When Sc5TiAu6 (space group Immm) is calculated with DFT (r2SCAN), the product of resistivity and electron mean free path along the least favourable axis is 14.4 ×10⁻¹⁶ Ω m² and the transport spin polarisation is -29 %.
We ran DFT (r2SCAN) on orthorhombic CaPdSi (space group Imm2) and found that its product of resistivity and electron mean free path along the least favourable axis is 39.0 ×10⁻¹⁶ Ω m².
When rhombohedral Cu6NbPd12 (space group R-3) is calculated with DFT (r2SCAN), the product of resistivity and electron mean free path along the least favourable axis is 23.8 ×10⁻¹⁶ Ω m².
We ran DFT (r2SCAN) on Ti2Fe3Si (space group P63/mmc) and found that its product of resistivity and electron mean free path along the least favourable axis is 31.9 ×10⁻¹⁶ Ω m² and its transport spin polarisation is 54 %.
When orthorhombic Fe6Ni5Rh (space group Cmmm) is calculated with DFT (r2SCAN), the product of resistivity and electron mean free path along the least favourable axis is 9.37 ×10⁻¹⁶ Ω m² and the transport spin polarisation is 37 %.
We ran DFT (r2SCAN) on orthorhombic Al2Pt3Sr3 (space group Pnma) and found that its product of resistivity and electron mean free path along the least favourable axis is 65.6 ×10⁻¹⁶ Ω m².
When orthorhombic Al6FeNi5 (space group Cmmm) is calculated with DFT (r2SCAN), the product of resistivity and electron mean free path along the least favourable axis is 10.7 ×10⁻¹⁶ Ω m² and the transport spin polarisation is 43 %.
When orthorhombic AlCa3Zn (space group Cmcm) is calculated with DFT (r2SCAN), the product of resistivity and electron mean free path along the least favourable axis is 19.5 ×10⁻¹⁶ Ω m².
When tetragonal As3Cu4SbSr2 (space group P-4m2) is calculated with DFT (r2SCAN), the product of resistivity and electron mean free path along the least favourable axis is 73.4 ×10⁻¹⁶ Ω m².
We ran DFT (r2SCAN) on tetragonal Al2MnRu (space group P4/mmm) and found that its product of resistivity and electron mean free path along the least favourable axis is 32.4 ×10⁻¹⁶ Ω m².
We ran DFT (r2SCAN) on SrPt4Si4 (space group I422) and found that its product of resistivity and electron mean free path along the least favourable axis is 50.5 ×10⁻¹⁶ Ω m².
We ran DFT (r2SCAN) on orthorhombic CoIn2Mg (space group Cmcm) and found that its product of resistivity and electron mean free path along the least favourable axis is 22.6 ×10⁻¹⁶ Ω m² and its transport spin polarisation is 73 %.
When BaAl2Ge2 (space group I4/mmm) is calculated with DFT (r2SCAN), the product of resistivity and electron mean free path along the least favourable axis is 61.5 ×10⁻¹⁶ Ω m².
When tetragonal B2FeRuY (space group I-4m2) is calculated with DFT (r2SCAN), the product of resistivity and electron mean free path along the least favourable axis is 17.0 ×10⁻¹⁶ Ω m² and the transport spin polarisation is 21 %.
We ran DFT (r2SCAN) on monoclinic NNi2Sn2Sr2 (space group C2/m) and found that its product of resistivity and electron mean free path along the least favourable axis is 50.4 ×10⁻¹⁶ Ω m².
When hexagonal Al3Ge2Mg3Zn (space group P-62m) is calculated with DFT (r2SCAN), the product of resistivity and electron mean free path along the least favourable axis is 21.3 ×10⁻¹⁶ Ω m².
When Sc2Ni4P3 (space group P-62m) is calculated with DFT (r2SCAN), the product of resistivity and electron mean free path along the least favourable axis is 111 ×10⁻¹⁶ Ω m².
We ran DFT (r2SCAN) on monoclinic GeSSc4Se2 (space group P2/m) and found that its product of resistivity and electron mean free path along the least favourable axis is 25.2 ×10⁻¹⁶ Ω m².
When hexagonal CaPd2Pt3 (space group P6/mmm) is calculated with DFT (r2SCAN), the product of resistivity and electron mean free path along the least favourable axis is 14.8 ×10⁻¹⁶ Ω m².
We ran DFT (r2SCAN) on monoclinic AuCuSc2Sn2 (space group Pm) and found that its product of resistivity and electron mean free path along the least favourable axis is 206 ×10⁻¹⁶ Ω m².
We ran DFT (r2SCAN) on MgAgAu6 (space group P-6m2) and found that its product of resistivity and electron mean free path along the least favourable axis is 10.6 ×10⁻¹⁶ Ω m².
When La3Au4Al4 (space group Immm) is calculated with DFT (r2SCAN), the product of resistivity and electron mean free path along the least favourable axis is 26.3 ×10⁻¹⁶ Ω m².
When tetragonal CuGa2Li4Ni (space group P-4m2) is calculated with DFT (r2SCAN), the product of resistivity and electron mean free path along the least favourable axis is 10.3 ×10⁻¹⁶ Ω m².
When hexagonal B2Co3Tb (space group P6/mmm) is calculated with DFT (r2SCAN), the product of resistivity and electron mean free path along the least favourable axis is 40.6 ×10⁻¹⁶ Ω m².